compound, space group, case, theory, Seebeck coefficient at 300 K (doping 1e+18 per cm³) [μV/K], Seebeck coefficient at 300 K (doping 1e+19 per cm³) [μV/K], Seebeck coefficient at 300 K (doping 1e+20 per cm³) [μV/K], Seebeck coefficient at 300 K (doping 1e+21 per cm³) [μV/K]
monoclinic GeLaS3, P21/c, holes, r²SCAN with spin–orbit coupling, 516, 320, 141, 38